With r2SCAN+rVV10, we obtain for amorphous Ta58Bi19Ti16Hf7 oxide (remark: a learned potential made the glass) a Cahill-Pohl minimum thermal conductivity at 300 K of 0.75 W/(m K), a Cahill-Pohl minimum thermal conductivity at high temperature of 0.80 W/(m K), a longitudinal speed of sound of 3.98 km/s and a transverse speed of sound of 2.12 km/s.